Simulation summary

- ZrNbMn4 (R3m): DFT-r2SCAN bulk modulus 87 GPa